DFT results

| Compound | Symmetry | System | Method | Energy difference ΔE with respect to the unstrained lattice [meV/atom] | Mean biaxial stress (tension positive) [GPa] |
|---|---|---|---|---|---|
| manganese zirconium oxide MnZrO3 | R3c | (0001)-plane biaxial strain: +1.5% | PET-OMat-S (machine-learned potential) | 4.834 | 4.173 |